Calculated properties

Crystal	Space group	Case	Functional	Remark	Result
SrZn4	Cmcm	-	r²SCAN	-	width of the photon-energy range with hyperbolic dispersion 0.00 eV; average interband dielectric loss factor ε″ over the 800–2500 nm band 37
AcHf2N3	Immm	(105) surface	r²SCAN	-	surface formation energy 1.41 J/m²
CoTaTe2	#14	-	r²SCAN+rVV10	-	interband ε_2 at 3 eV 12; interband ε_2 at 5 eV 9.6
a-Ni–Si (66 at.% Ni and 34 at.% Si)	-	-	r²SCAN	a learned potential made the glass; this method failed its lab check	total thermal conductivity (T = 600 K) 10.8 W/(m·K)
Cs2Li2PaTe4	C2/m	-	r²SCAN+rVV10	-	bulk modulus K 25 GPa
Mg4SiGeO8	#216	(001)-plane biaxial strain: +1.5%, cell clamped out of plane	GGA-PBEsol	-	calculated minimum direct energy gap 3.655 eV
Nb2VMo2ReAl2	#5	wavelength: 633, thickness: 10	r²SCAN, for the best-conducting or the mean polarisation	above a zero of ε1 at 0.25 eV that is too damped to count	lowest plasmon energy ħω_p (highest-conductivity or averaged polarization) 20.99 eV
Ca4AsS2Cl	#139	-	GGA-PBEsol	-	formation energy from the elements -1.94 eV atom⁻¹